Calculations on Ru3Cu2Ag (P3m1) (on the lattice of Ru3Ir2Ag) with PBEsol+DMFT yield an electronic specific-heat coefficient γ of 22.134 mJ/(mol K²).